First-principles data

| compound | symmetry | system | theory | result |
|---|---|---|---|---|
| Sr$_{x}$Ca$_{1-x}$WO$_{4}$ (x = 0.25) | I4$_{1}$/a, no. 88 | random solid solution | r2SCAN | average nearest-neighbor distance d(Sr–O) 2.55 Å; average nearest-neighbor distance d(Ca–O) 2.47 Å |
| Hf$_{2}$ZrNi$_{9}$ | P4/mmm, no. 123 | - | r2SCAN | position of the reflectivity dip 480 nm; reflectance at the dip 58 % |
| TlPO$_{3}$ | P2$_{1}$/c, no. 14 | - | r2SCAN shifted to the HSE06 gap | refractive index n (λ → ∞) 1.81; high-frequency dielectric constant 3.28; refractive index at 589 nm 1.85; optical birefringence (λ → ∞) 0.052; birefringence at 589 nm 0.057; Abbe no. 35 |
| junction between InAs and AlAs$_{1-x}$Sb$_{x}$ (x = 0.6875) (substrate: InAs(001)) | - | - | HSE06+SOC | E$_{c}$(AlAs$_{0.3125}$Sb$_{0.6875}$) - E$_{c}$(InAs) 1.200 eV; E$_{v}$(InAs) - E$_{v}$(AlAs$_{0.3125}$Sb$_{0.6875}$) -0.099 eV; computed band gap E$_{g}$ of InAs 0.300 eV; computed band gap E$_{g}$ of AlAs$_{0.3125}$Sb$_{0.6875}$ 1.401 eV |
| Gd2SiO5 | C2/c | 155Gd Mössbauer spectrum | r2SCAN | mean IS (vs. SmPd$_{3}$ source) 0.53 mm/s |
| Pb$_{3}$Ni$_{2}$O$_{5}$ | Cmmm, no. 65 | - | r2SCAN+rVV10 | density of states within about 0.2 eV of the Fermi energy 0.321 states/eV per atom; max. atomic spin moment m$_{s}$ 0.337 μB |
| InGa2AlO6 | C2/c | interstitial Ni | r2SCAN, against HSE06's band edges | donor ionization energy ΔE$_{D}$ from the conduction band edge 0.57 eV; deepest defect level measured from the nearest band edge 1.51 eV |
| Ca$_{4}$InGe$_{4}$(001) slab | C2/c, no. 15 | top layer Ca, then Ca and Ge | r2SCAN | work function 2.26 eV |